DFT results

Compound & Space group & Theory & Reflectance (450 nm) [%] & Reflectance (550 nm) [%] & Reflectance (633 nm) [%] & Reflectance (650 nm) [%] \\
\hline
BaSr2SbN & P4/mmm, tetragonal & r²SCAN+rVV10 & 31 & 30 & 30 & 30 \\
Y2NiCu3Ge4 (yttrium nickel copper germanide) & P-4m2, tetragonal & r2SCAN & 51 & 52 & 54 & 54 \\
CaRh2Al9 intermetallic & I41/amd, tetragonal & r2SCAN & 60 & 59 & 60 & 60 \\
BiPt2Se3 & P-3m1 & r²SCAN+rVV10 & 49 & 54 & 52 & 52 \\
Ca2Pd2Sn intermetallic & C2/c, monoclinic & r2SCAN & 49 & 56 & 60 & 60 \\
ScNi2Ga & P63/mmc & r2SCAN & 45 & 46 & 57 & 59 \\
Zr3Cu4Ge4 (zirconium copper germanide) & Immm, orthorhombic & r2SCAN & 54 & 50 & 49 & 49 \\
Sr3Pd4As4 & Immm & r2SCAN & 34 & 42 & 42 & 43 \\
CuMnSe2 & P-4m2 & r2SCAN & 26 & 15 & 6 & 5 \\
ZnGa2Sn2 intermetallic & P4/mbm, tetragonal & r2SCAN & 84 & 86 & 87 & 88 \\
SrMgAg2Zn2 intermetallic & P-3m1, trigonal & r2SCAN & 58 & 68 & 80 & 80 \\
LaPtZn3 intermetallic & Cmcm, orthorhombic & r2SCAN & 53 & 61 & 64 & 63 \\